Formula & Symmetry & Case & Functional & Result & measured \\
\hline
PdCrS$_2$ & P6$_3$/mmc & - & HSE06 & calculated band gap 0.00 eV & - \\
Ni3ZrS3 & R-3 & - & r2SCAN & nickel 3d occupation number per atom 8.8; normalized first moment of the occupied Ni 3d projected density of states about E$_F$ -2.14 eV; zirconium 4d occupation number per atom 3.1; normalized first moment of the occupied Zr 4d projected density of states about E$_F$ -3.79 eV; sulfur 3p occupation number per atom 4.6; normalized first moment of the occupied S 3p projected density of states about E$_F$ -5.72 eV & - \\
Y2PdCu3 & Pmm2 & - & r2SCAN & bulk elastic modulus 92 GPa & - \\
larnite (C2S) & - & F substituting for O, Wyckoff position 4e at (0.28, 0.51, 0.06) & r2SCAN with HSE06 band edges & zero-phonon transition energy for hole capture by the q = -1 defect 4.98 eV; relaxation energy for hole capture in charge state -1 1.78 eV; mean phonon energy E$_{ph}$ for capture of a hole by the -1 charge state 64 meV; lower bound on the HR factor for hole capture at charge -1 27.8; classical barrier for nonradiative hole capture in charge state -1 1.43 eV; free-to-bound emission peak (radiative hole capture, initial q = -1) 3.19 eV & - \\
KSm(SO$_4$)$_2$·H$_2$O & P2$_1$/c & - & r2SCAN shifted to the HSE06 gap & index of refraction along b at a wavelength of 589 nm 1.59; principal index of refraction at λ = 589 nm with vibration direction 53° from c 1.61; refractive index at 589 nm in a direction 24° from the a axis 1.63 & refractive index = 1.6 (single crystal, at 591 nm, greatest principal value, 298 K) \\
KCuS & Pnma & electrons as charge carriers & r2SCAN + spin-orbit coupling & maximum PF/τ at 300 K 4.8 ×10¹⁰ W/(m K² s); maximum PF/τ at 600 K 15 ×10¹⁰ W/(m K² s); maximum PF/τ at 900 K 30 ×10¹⁰ W/(m K² s) & - \\
AuTcBr$_6$ & C2/m & - & r2SCAN+rVV10 & density of states effective mass for electrons 5.7 m0; CB effective density of states at 300 K 3.4e+20 cm⁻³; energy of the next same-spin conduction band above the lowest conduction band 0.00 eV; effective mass of holes 2.0 m0; density of states effective mass of holes 2.9 m0; effective DOS N$_v$ (T = 300 K) 1.3e+20 cm⁻³ & - \\
FeSb$_2$O$_6$ & P4$_2$/mnm & - & HSE06 & calculated band gap 0.33 eV & - \\
AgPtSbO$_6$ & P$\bar{3}$1c & 121Sb Mössbauer parameters & r2SCAN & Sb Mössbauer shift δ (w.r.t. InSb) 6.41 mm/s; Sb quadrupole coupling constant -3.19 mm/s; electric field gradient V$_{zz}$ at Sb 7.27 ×10²¹ V/m²; asymmetry parameter of the electric field gradient at Sb 0.00 & - \\
Hf$_3$Si$_2$ & P4/mbm & - & rVV10 & volume 18.3 Å3/atom & - \\
InGaS$_2$Se & Cm & - & HLE17 & hole conductivity effective mass (directional harmonic mean) 1.169 m0 & - \\
Ca$_{12}$Cu$_6$In & Im$\bar{3}$ & - & r2SCAN & number of electrons per f.u. not assigned to any atom 0.69 & - \\